Within r²SCAN, F on O's site next to Zn on Ga's site in β-Ga2O3 (space group C2/m) is found to have a trap level Et − Ev (+/0) of -0.04 eV. Within r²SCAN, Ca2 Ga1 Zn2 (space group C2/m, no. 12) is found to have a nearest-neighbour Zn–Zn distance of 2.52 angstrom, a dNN(Zn–Ga) of 2.57 angstrom and a dNN(Ca–Zn) of 3.07 angstrom. Within SevenNet-0 (machine-learned potential), YInSSe (space group R3m) is found to have a minimum optical phonon frequency ω_min at the Γ point (imaginary modes negative) of 44.38 cm^-1. Within r²SCAN, Tc2 Th1 (space group P63/mmc, no. 194) is found to have an electron-phonon interaction constant λel-ph of 0.73, a percentage of the electron-phonon coupling constant λ from the three lowest branches of 31 %, a superconducting transition temperature of 2.6 K, a superconducting Tc from anisotropic theory of 2.6 K, a critical temperature Tc estimated with McMillan's equation of 3.0 K and a critical temperature Tc estimated with the Allen–Dynes equation of 3.1 K. Measurements on it find a superconducting temperature of 5.3 K (C-14). Ba2CuWO6 (space group I4/mmm) (at 600 K) was studied in r²SCAN, where its phonon thermal conductivity in the a direction inside one 100 nm grain equals 2.6 W/mK, its intragrain lattice thermal conductivity along b for a grain size of 100 nm equals 2.6 W/mK and its intragrain lattice thermal conductivity along c for a grain size of 100 nm equals 1.6 W/mK. Ni2 Rh1 Ti1 (space group P4/mmm, no. 123) was studied in r²SCAN, where its abs. cross section per particle volume (small sphere in water, 400–700 nm) equals 6.7 μm²/μm³ and its abs. cross section per particle volume (small sphere in water, 700–1350 nm) equals 2.0 μm²/μm³. Within r²SCAN, Ca4 Rh1 Zn1 (space group C2/c, no. 15) is found to have a shear modulus G of 12.3 GPa, an E of 32.2 GPa, a Poisson's ratio of 0.31, a crystallographic density Dx of 3.12 g/cm3, a K of 28.2 GPa and a universal anisotropy index A^U of 2.2. Interstitial palladium in Pd1 S6 Ta2 (space group C2/m, no. 12) was studied in HSE06 (remark: further charges may be stable), where its trap level Et − Ev (2+/+) equals 0.23 eV and its trap depth Ec − Et (2+/+) equals 0.07 eV. In1 Mg1 Pd1 Zn1 (space group Pmmm, no. 47) was studied in r²SCAN, where its abs. cross section per particle volume (small sphere in water, 400–700 nm) equals 15 μm²/μm³ and its abs. cross section per particle volume (small sphere in water, 700–1350 nm) equals 3.1 μm²/μm³. Within r²SCAN+rVV10 and r²SCAN, Cu2 Mg1 S1 Si1 Te3 (space group Cm, no. 8) (remark: signs depend on the cell's orientation) is found to have a piezoelectric coefficient e11 of -0.05 C/m², a piezoelectric coefficient e12 of 0.00 C/m², a piezoelectric coefficient e13 of 0.00 C/m², a piezoelectric coefficient e15 of -0.02 C/m², a piezoelectric coefficient e24 of 0.13 C/m² and a piezoelectric coefficient e26 of 0.06 C/m². Al5 Mn2 (space group P63/mmc, no. 194) was studied in r²SCAN, where its largest sphere-integrated spin magnetisation equals 2.51 μ_B and its min E(other magnetic orders) − min E(altermagnetic orders) equals -135 meV per magnetic atom. Au2 Rh1 Zn6 (space group C2/m, no. 12) was studied in r²SCAN, where its unscreened free-carrier plasma energy ħω_p equals 5.96 eV, its lowest of the three principal unscreened plasma energies equals 5.26 eV, its lowest plasmon energy equals 12.70 eV, its −ε1/ε2 at 633 nm equals 0.12, its percentage of solar radiation absorbed by an opaque slab equals 35 % and its visible light transmittance of a 10 nm film equals 20 %. Fe4 Ni3 (space group P-1, no. 2) was studied in r²SCAN, where its total magnetic moment per atom equals 1.91 μB per atom. Within r²SCAN, Hf migration by the interstitial mechanism in InP (zinc-blende, charge +4) is found to have a 3D migration barrier of 2.47 eV. Within r²SCAN+rVV10, AgBr2 (space group P-1) is found to have a total magnetic moment per atom of 0.00 μB per atom. Ag2 Au4 Ba1 Sr1 Zn4 (space group C2/m, no. 12) (at 6 GPa) was studied in HSE06, where its calculated energy gap equals 0.00 eV.